Simulation summary

r2SCAN+U gives CrF6Pb2 (space group P-1, no. 2) a modulus of the Cr atomic spin moment with SO coupling of 3.08 μB.
r2SCAN+rVV10 predicts that ZrSiS/1L GaS has a Wad (unrelaxed) of 0.251 J/m^2, a sheet-to-surface distance of 3.36 Å, a work function Φ of the contact of 4.82 eV and a vacuum level (VL) shift due to the added sheet of -0.0181 eV.